{"compound": "YYbI5", "space_group": "Cmcm", "method": "r2SCAN+rVV10", "remark": "the magnetic order is undecided", "net magnetic moment [μB per atom]": 0.01}
{"compound": "MnZnMgF6", "space_group": "P-31c", "method": "r2SCAN+U", "field gradient Vzz (Mg) [×10²¹ V/m²]": 0.41, "field gradient's asymmetry (Mg)": 0.00, "quadrupole coupling size (Mg) [MHz]": 1.96, "highest NQR line (Mg) [MHz]": 0.589, "field gradient Vzz (Zn) [×10²¹ V/m²]": 1.58, "field gradient's asymmetry (Zn)": 0.00}
{"compound": "CrMoB2", "space_group": "I41md", "method": "r2SCAN", "mean Bader charge (Mo) [e]": 0.72, "mean Bader charge (Cr) [e]": 0.87, "mean Bader charge (B) [e]": -0.80}
{"compound": "TiPt2CuO7", "space_group": "P-1", "method": "HSE06", "remark": "the magnetic order is undecided", "net magnetic moment [μB per atom]": 0.00}
{"compound": "ordered Cd0.4Zn0.6S0.2Te0.8", "space_group": "R3m", "method": "r2SCAN", "volume [Å³ per atom]": 29.2}
{"compound": "IrRhCoTi", "space_group": "Pmmm", "method": "r2SCAN", "wavelength (dip in reflectance) [nm]": 720, "reflectance (dip in reflectance) [%]": 57}
{"compound": "AmI2 (americium diiodide)", "space_group": "P21/c", "method": "r2SCAN+rVV10", "electron density of states mass [m_e]": 0.68, "effective density of conduction states at 300 K [per cm³]": 1.4e+19, "distance to the next conduction band of its spin [eV]": 0.08, "distance to the conduction bottom of the other spin [eV]": 0.85, "hole mass [m_e]": 15, "hole density of states mass [m_e]": 11}
{"compound": "YNiAl4Ge2", "space_group": "R-3m", "method": "r2SCAN", "resistivity times mean free path along worst axis [×10⁻¹⁶ Ω m²]": 61.1}
{"compound": "Sn3InAu4", "space_group": "P2/c", "method": "r2SCAN", "states at the Fermi level [per eV per atom]": 0.41}
{"compound": "Zr6MgN", "space_group": "P-1", "method": "r2SCAN", "volume [Å³ per atom]": 20.9}
{"compound": "Ga4Mg2Sr", "space_group": "Immm", "method": "r2SCAN", "colour CIELAB (L*)": 77, "colour CIELAB (a*)": 1, "colour CIELAB (b*)": -1, "colour CIELAB (C*)": 2}
{"compound": "SnNi2LaAs", "space_group": "P4/nmm", "method": "r2SCAN", "calculated band gap [eV]": 0.00}
{"compound": "ErAs (100)/Sb2Se3 (101) interface, coincidence cell 3", "method": "r2SCAN+rVV10", "shortest distance across [Å]": 2.89, "interface dipole [eV]": -0.525}
{"compound": "Al9Ir2", "space_group": "P21/c", "method": "r2SCAN", "interband ε2 (0.5 eV)": 45, "interband ε2 (0.75 eV)": 34, "interband ε2 (1 eV)": 31, "interband ε2 (1.25 eV)": 34, "interband ε2 (1.5 eV)": 31, "interband ε2 (2 eV)": 25}
{"compound": "Sc8As3Te4S", "space_group": "R-3m", "method": "r2SCAN", "unscreened plasma energy of free electrons [eV]": 3.06, "least unscreened plasma energy over polarisations [eV]": 2.09, "lowest plasmon [eV]": 17.19, "sunlight absorbed by an opaque piece [%]": 60, "daylight through a 10 nm film [%]": 48, "width of hyperbolic range [eV]": 0.43}
{"compound": "IrAuF6", "space_group": "P-1", "method": "r2SCAN+rVV10", "electron mass (at 10° from [01−1]) [m_e]": 3.8, "electron mass (at 14° from [1−1−1]) [m_e]": 4.6, "electron mass (at 7° from a) [m_e]": 7.7}
{"compound": "KBaHgBi", "space_group": "F-43m", "method": "WC", "volume [Å³ per atom]": 35.2}
{"compound": "Mo2DyCsO8", "space_group": "P2/c", "method": "r2SCAN", "strongest infrared line [cm-1]": 766, "strongest infrared line's intensity [km/mol]": 2367, "total infrared intensity [km/mol]": 8362, "highest polar longitudinal frequency [cm-1]": 966}
{"compound": "SrSc2O4", "space_group": "Pnma", "system": "interstitial Sc, in the growth that favours it most", "method": "r2SCAN with HSE06 band edges", "formation energy with Fermi level at valence band top (charge +3) [eV]": -6.24, "formation energy with Fermi level at valence band top (charge +2) [eV]": -2.54, "formation energy with Fermi level at valence band top (charge 0) [eV]": 6.72}
{"compound": "Pd6Zn5Si", "space_group": "Immm", "method": "r2SCAN", "states at the Fermi level per eV per atom of its element (Pd 4d)": 0.26, "states at the Fermi level per eV per atom of its element (Zn 3d)": 0.007, "states at the Fermi level per eV per atom of its element (Si 3p)": 0.63}
{"compound": "C11H12O3", "space_group": "C2", "method": "HSE06", "calculated least direct gap [eV]": 3.99, "calculated band gap with spin-orbit coupling [eV]": 3.66}
{"compound": "C10H12N4O3", "space_group": "P21", "method": "r2SCAN+rVV10", "energy above hull [meV/atom]": 265, "cohesive energy [eV/atom]": 4.78, "density [g/cm³]": 1.63}
{"compound": "NiTaGe", "space_group": "P4/nmm", "method": "optB88-vdW", "formation energy [eV per atom]": -0.31}
{"compound": "CuRhSrAs2", "space_group": "I-4m2", "method": "HSE06", "calculated band gap [eV]": 0.00}